First-principles data

Q: What does DFT-LDA give for KCu4S3 in P4/mmm (+2% biaxial strain in the (001) plane)?
A: The DOS near EF (about ±0.2 eV) is 0.502 states/eV per atom.

Q: What does HISS give for Hf2 In1 Li1 in P4/mmm?
A: The DOS near EF (about ±0.2 eV) is 0.363 states/eV per atom, the average Fermi velocity is 3.841 10⁵ m/s, the Hill-averaged shear modulus GH is 45.74 GPa, the polycrystalline Young's modulus (Hill) is 117.8 GPa, the elastic tensor component C11 is 124.6 GPa and the elastic tensor component C12 is 67.63 GPa.

Task: estimate the PBEsol+SOC result for Ni1 Pd3 in I4/mmm.
Answer: DOS near EF (about ±0.2 eV) 1.667 states/eV per atom, maximum spin magnetic moment on a single atom 0.859 μB and highest atom-resolved orbital moment mL in absolute value 0.092 μB

Q: What does r2SCAN+SOC give for N1 Sc2 in R-3m?
A: The DOS near EF (about ±0.2 eV) is 0.668 states/eV per atom and the average Fermi velocity is 2.992 10⁵ m/s.

Q: What does vdW-DF-cx give for Sb1 Sc1 Se1 in P4/nmm?
A: The DOS near EF (about ±0.2 eV) is 0.415 states/eV per atom.

Q: What does HSE06 hybrid DFT give for Au1 C1 Co1 La2 in P4/mmm?
A: The DOS near EF (about ±0.2 eV) is 0.407 states/eV per atom, the Hill-averaged shear modulus GH is 41.28 GPa, the polycrystalline Young's modulus (Hill) is 108.9 GPa, the elastic tensor component C11 is 179.1 GPa, the elastic tensor component C12 is 55.04 GPa and the elastic tensor component C13 is 40.57 GPa.

Q: What does r2SCAN meta-GGA give for L12 Pt3In (+0.8% uniaxial strain along [110])?
A: The DOS near EF (about ±0.2 eV) is 0.723 states/eV per atom, the average Fermi velocity is 4.160 10⁵ m/s, the energy relative to the unstrained structure is 0.623 meV per atom and the longitudinal stress in uniaxial tension (+) or compression (−) is 1.492 GPa.

Q: What does HSE06 hybrid DFT give for Ni5 Ti1 in Cmmm?
A: The DOS near EF (about ±0.2 eV) is 0.458 states/eV per atom.

Q: What does r2SCAN meta-GGA give for Co2 Hf1 Si2 in I4/mmm (+1.2% shear strain between [100] and [001])?
A: The DOS near EF (about ±0.2 eV) is 0.428 states/eV per atom, the energy relative to the unstrained structure is 0.738 meV per atom and the shear stress σs is 1.519 GPa.

Q: What does HSE06 hybrid DFT give for Ga1 Nb5 in Cmmm?
A: The DOS near EF (about ±0.2 eV) is 0.721 states/eV per atom.

Task: estimate the r2SCAN meta-GGA result for MoV2Te4 in C2/m (remark: doubtful).
Answer: DOS near EF (about ±0.2 eV) 0.467 states/eV per atom, near-EF spin polarization 58.15 % and maximum spin magnetic moment on a single atom 2.086 μB

Task: estimate the HSE06 hybrid DFT result for Pd4 Si1 (101) in P4/nbm (9.1 Å film).
Answer: DOS near EF (about ±0.2 eV) 0.288 states/eV per atom